formula; symmetry; method; stiffness coefficient c11 [GPa]; stiffness coefficient c12 [GPa]; stiffness coefficient c44 [GPa]
Ca3Rh2Ge3O12; Ia-3d; r2SCAN; 253; 92.5; 59.5